Calculated properties

Compound  Space group  Method  Result
LuAlSi  Cmcm  DFT-r2SCAN  cell volume (Z = 4) 220.1 Å³
LiVCl2F4  I4/mmm  r2SCAN+rVV10  conventional cell volume 270.1 Å³; number of formula units Z 2; volume per atom 16.88 Å³